First-principles data

compound & symmetry & method & magnetic moment [μB/formula unit] \\
\hline
vanadium antimonide (VSb) & Pnma & r²SCAN & 0.00 \\